Calculations on VNi<sub>12</sub>Ga<sub>3</sub> (P4/mmm, tetragonal) with r²SCAN yield a plasma frequency of 2.20 eV, a rms Fermi velocity of 1.97 ×10⁵ m/s, a resistivity times mean free path of 23.8 ×10⁻¹⁶ Ω m², a lowest plasma frequency of 1.71 eV, a highest plasma frequency of 2.41 eV and a resistivity times mean free path along best axis of 20.1 ×10⁻¹⁶ Ω m².